Calculated properties

crystal & symmetry & theory & result \\
\hline
Sc3InO6 & R3 & DFT-r2SCAN & conventional cell volume (hexagonal axes, Z = 3) 361.6 Å³ \\
YRh4Ge2 & P4_2/mnm & DFT-PBEsol & unit cell volume (Z = 2) 221.9 Å³ \\